Calculated properties

According to r²SCAN, infinite-layer SrFeO2 (space group P4/mmm) has a density of 5.31 g/cm³, an energy above competing phases of 71 meV/atom and a cohesive energy of 5.28 eV/atom.
According to r²SCAN, Ba2CaCu3O6 (space group P4/mmm) has a density of 5.63 g/cm³.
According to r2SCAN+rVV10, the aluminum zirconium sulfide Al₂ZrS₅ (space group P3m1) has a density of 3.04 g/cm³, an energy above competing phases of 26 meV/atom and a cohesive energy of 5.04 eV/atom.
At the r²SCAN level, Ti₁₆Ge₄CN₇ (space group Pm) (non-spin-polarized) shows a density of 5.59 g/cm³, a cohesive energy of 6.05 eV/atom and a states at Fermi level of 0.444 per eV per atom.
In the lab, BaTe (Fm-3m) shows a density of 5.13 g/cm³ (298 K) and a cohesive energy of 707 kJ/mol (heats of formation). According to r2SCAN+rVV10, rock-salt BaTe (space group Fm-3m) has a density of 5.10 g/cm³, an energy above competing phases of -314 meV/atom and a cohesive energy of 4.48 eV/atom.
At the r²SCAN level, the copper zinc silicide Cu₆ZnSi (space group P6̄m2) shows a density of 8.41 g/cm³, an energy above competing phases of 11 meV/atom, a cohesive energy of 3.76 eV/atom and a states at Fermi level of 0.29 per eV per atom.
At the r²SCAN level, the Ca-Zn-Cu compound CaZnCu (space group P4/nmm) shows a density of 4.595 g/cm³, a mean distance to the nearest neighbour of 2.708 Å, a lattice constant a of 4.201 Å, a lattice constant c of 6.922 Å and a mean distance from the Zn site to its 8 nearest neighbours of 2.737 Å.
According to r²SCAN, the Fe-Rh-Ga compound Fe₃Rh₂Ga (space group P3̄m1) has a density of 9.48 g/cm³, an energy above competing phases of 24 meV/atom, a cohesive energy of 4.96 eV/atom and a states at Fermi level of 0.32 per eV per atom.
According to r2SCAN+rVV10, amorphous Ge22Se78 (remark: a learned potential made the glass) has a density of 4.185 g/cm³, a Young's modulus of 13.1 GPa, a mean coordination of 2.44, a mean bond length of 2.375 Å and a formation energy of -0.116 eV/atom.
In experiments on Cu2SiSe3 (β, monoclinic, Cc), the density is 5.15 g/cm³. At the r2SCAN+rVV10 level, Cu₂SiSe₃ (space group Cc) shows a density of 5.32 g/cm³, an energy above competing phases of 19 meV/atom and a cohesive energy of 3.87 eV/atom.
According to r²SCAN, the strontium molybdenum nitride Sr₂Mo₂N₅ (space group Pmm2) has a density of 5.24 g/cm³, a cohesive energy of 5.20 eV/atom and a states at Fermi level of 0.279 per eV per atom.
According to r²SCAN, the La-Pd-Ga compound La₃Pd₄Ga₄ (space group Immm) has a density of 7.849 g/cm³, a mean distance to the nearest neighbour of 2.724 Å, a lattice constant a of 4.160 Å, a lattice constant b of 4.426 Å, a lattice constant c of 25.77 Å and a mean distance from the Ga site to its first shell of neighbours of 2.540 Å.
At the r²SCAN level, the strontium platinum gold germanide Sr₂Pt₃AuGe₄ (space group P4̄m2) shows a density of 10.3 g/cm³.
As measured, MgH2 (P42/mnm) has a density of 1.45 g/cm³ (tetragonal, 298 K) and a cohesive energy of 2.27 eV per atom. According to r²SCAN, α-MgH₂ has a density of 1.45 g/cm³ and a cohesive energy of 2.39 eV/atom.
According to r²SCAN, the barium indium zirconium selenide BaIn₂ZrSe₆ (space group P2₁/m) has a density of 5.48 g/cm³, an energy above competing phases of 106 meV/atom and a cohesive energy of 4.02 eV/atom.
According to r²SCAN, the yttrium scandium silicide YScSi (space group I4/mmm) has a density of 3.91 g/cm³, an energy above competing phases of -26 meV/atom, a cohesive energy of 5.01 eV/atom and a states at Fermi level of 0.54 per eV per atom.
At the r²SCAN level, double perovskite OsPr₂LiO₆ shows a density of 7.76 g/cm³ and an energy above competing phases of -47 meV/atom.
According to r2SCAN+U, the nickel titanium oxide NiTi₂O₅ (space group Cmcm) has a density of 4.29 g/cm³ and an energy above competing phases of 34 meV/atom.
At the r²SCAN level, KB3H8 (space group Cmcm) shows a density of 1.14 g/cm³.
According to r2SCAN+rVV10, the sodium thulium zirconium selenide NaTmZrSe₄ (space group P2/c) has a density of 5.42 g/cm³ and an energy above competing phases of 26 meV/atom.
At the r2SCAN+rVV10 level, Se₃₇As₃₁Ge₂₄Te₈ glass (remark: a learned potential made the glass) shows a density of 4.657 g/cm³, a Young's modulus of 22.045 GPa, a mean coordination of 2.787, a mean bond length of 2.462 Å and a formation energy of -0.054 eV/atom.
At the r²SCAN level, the Mo-Rh-Cu compound MoRh₂Cu (space group Pmc2₁) shows a density of 11.11 g/cm³, an energy above competing phases of 33 meV/atom, a cohesive energy of 5.26 eV/atom and a states at Fermi level of 0.55 per eV per atom.
At the r2SCAN+rVV10 level, the cesium niobium telluride Cs₃NbTe₄ (space group Pnma) shows a density of 4.54 g/cm³, an energy above competing phases of -69 meV/atom and a cohesive energy of 3.45 eV/atom.
According to r²SCAN, the zirconium zinc nitride Zr₃ZnN (space group Cmcm) has a density of 6.86 g/cm³, an energy above competing phases of -55 meV/atom, a cohesive energy of 5.67 eV/atom and a states at Fermi level of 0.68 per eV per atom.